First-principles data

At the DFT (r2SCAN) level, CuRh2Te4 (No. 227) shows a unit cell volume (Z = 8) of 1341 Å³.